Computed values

When TlGeCl2F [P21/m, no. 11] is calculated with r²SCAN+rVV10, the field gradient Vzz (Tl) is 3.51 ×10²¹ V/m², the field gradient's asymmetry (Tl) is 0.65, the field gradient Vzz (Ge) is -15.2 ×10²¹ V/m², the field gradient's asymmetry (Ge) is 0.11, the quadrupole coupling size (Ge) is 72.2 MHz and the highest NQR line (Ge) is 12.0 MHz. When BaLa14Y [Amm2] is calculated with r²SCAN, the field gradient Vzz (Ba) is -4.24 ×10²¹ V/m², the field gradient's asymmetry (Ba) is 0.11, the quadrupole coupling size (Ba) is 24.2 MHz, the highest NQR line (Ba) is 12.1 MHz, the field gradient Vzz (Y) is -2.44 ×10²¹ V/m² and the field gradient's asymmetry (Y) is 0.09. When InCu2Pt8 [C2/m, no. 12] is calculated with r²SCAN, the field gradient Vzz (Cu) is 1.08 ×10²¹ V/m², the field gradient's asymmetry (Cu) is 0.97, the quadrupole coupling size (Cu) is 5.76 MHz, the highest NQR line (Cu) is 3.30 MHz, the field gradient Vzz (In) is 3.26 ×10²¹ V/m² and the field gradient's asymmetry (In) is 0.19. We ran r²SCAN+rVV10 on Bi2Ba6PS [P21/c, no. 14] and found that its field gradient Vzz (S) is -1.50 ×10²¹ V/m², its field gradient's asymmetry (S) is 0.92, its quadrupole coupling size (S) is 2.51 MHz and its highest NQR line (S) is 1.42 MHz.